First-principles data

Calculations on Sc6P2Te3Se [C2/m] with r2SCAN yield an imaginary part of the interband dielectric function at 0.5 eV of 54, an imaginary part of the interband dielectric function at 0.75 eV of 14, an imaginary part of the interband dielectric function at 1 eV of 6.6, an imaginary part of the interband dielectric function at 1.25 eV of 5.9, an imaginary part of the interband dielectric function at 1.5 eV of 9.1 and an imaginary part of the interband dielectric function at 2 eV of 7.7.

Calculations on Ba₄Cu [Pm-3m] with r2SCAN yield a lowest optical phonon frequency at Γ (imaginary shown as negative) of 38.17 cm⁻¹.

Calculations on nickel(IV) oxide [P6₃mc] with r²SCAN and r²SCAN+U and r²SCAN+U+rVV10 (remark: signs depend on the cell's orientation) yield an ionic contribution to the Pockels coefficient r51 of -0.04 pm/V, an ionic contribution to the Pockels coefficient r33 of 0.02 pm/V and an ionic contribution to the Pockels coefficient r13 of 0.00 pm/V.

Calculations on amorphous GeS (atomic ratio Ge:S = 37:63) with r²SCAN with HSE06's shift (remark: a learned potential made the glass) yield an optical constant n at 1550 nm of 2.244.

Calculations on a Pm-on-Cu substitution in LiCuCO₃ [P2₁/c] with HSE06 (remark: 4f levels left out) yield a transition level ε(+1/+2) measured from the VBM of 1.21 eV, a transition level ε(+1/+2) measured down from the CBM of 2.35 eV, a transition level ε(0/+1) measured from the VBM of 1.23 eV and a transition level ε(0/+1) measured down from the CBM of 2.33 eV.

Calculations on Ga2GeTe [I-42d] with r²SCAN+rVV10 (remark: without LO-TO splitting) yield a top zone-centre optical mode of 296 cm⁻¹.

Calculations on RbCdInI₆ [P312] with PBEsol0+SOC yield a calculated energy gap of 2.97 eV.

Calculations on Sr₂RhRuO₆(10-14) surface [R-3] (terminated by 2 O, with Sr₂RhRuO₂ beneath) with r2SCAN yield a vertical relaxation of surface oxygen (negative towards the centre of the slab) of -0.15 Å.